First-principles data

According to r2SCAN+rVV10, SrLaRh2Si2 [P4/nmm] has a unit cell volume of 274.8 Å³, a number of formula units Z of 2 and a volume per atom of 22.90 Å³.
According to r2SCAN+rVV10, Nd2 Sb1 Te3 [P-4m2] has a conventional cell volume (Z = 1) of 180.7 Å³ and a volume per atom of 30.12 Å³.
According to optB88-vdW, KGaGeSe2S2 [C2] has a unit cell volume of 387.5 Å³ and a number of formula units Z of 2.
At the r2SCAN meta-GGA level, Ge1 P1 Ru2 Sc1 [I4mm] shows a unit cell volume of 157.2 Å³, a number of atoms in the cell of 10 and a volume per atom of 15.72 Å³.
According to r2SCAN meta-GGA, MgZn3STe2Se [Pmm2] has a unit-cell volume of 205.7 Å³ and a number of formula units Z of 1.
At the DFT (PBE) level, O2 Si1 [Cc] shows a volume of the conventional unit cell (24 atoms) of 377.0 Å³.
At the optB88-vdW level, Al2 Ge1 Se1 [Pmmm] shows a volume of the conventional unit cell of 78.93 Å³ and a number of formula units Z of 1.
At the PBE+D3(BJ) level, C1 O2 Ti2 [I-4m2] shows a unit cell volume (Z = 2) of 125.5 Å³.
According to r2SCAN meta-GGA, Al2 Ca1 O6 Th1 [Pmn2_1] has a unit cell volume (20 atoms) of 209.8 Å³ and a volume per atom of 10.49 Å³.
According to PET-MAD-S 1.6 (machine-learned potential), cubic perovskite KZnF3 has a unit-cell volume (Z = 1) of 66.08 Å³.
At the DFT (PBE) level, La3 O6 Y1 [R-3] shows a volume of the conventional unit cell (hexagonal axes) of 1059 Å³, a number of formula units Z of 6 and a volume per atom of 17.66 Å³.
At the DFT (PBEsol) level, Ta8Nb [I4/mmm] shows a volume of the conventional unit cell of 317.9 Å³, a number of atoms in the cell of 18 and a volume per atom of 17.66 Å³.
At the optB86b-vdW level, Mg2Ga2Te5 [P-3m1] shows a volume of the conventional unit cell (Z = 1) of 270.4 Å³.
At the DFT (PBEsol) level, ordered Mg0.5Hg0.5Se [P2_1/m] shows a volume of the unit cell of 194.0 Å³ and a number of atoms in the cell of 8.
At the HSE06 hybrid DFT level, Ga1 In1 La4 N2 [P-6m2] shows a unit cell volume of 201.6 Å³ and a number of formula units Z of 1.
At the MACE-MPA-0 (machine-learned potential) level, Ba1 O4 Pt1 Sr1 [I4mm] shows a unit-cell volume (14 atoms) of 215.7 Å³.